DFT results

crystal & symmetry & case & theory & θCW (fit to energies of magnetic configurations) [K] \\
\hline
MnNdSbO & P4/nmm & transition: Néel & r2SCAN fit to orders & -1724 \\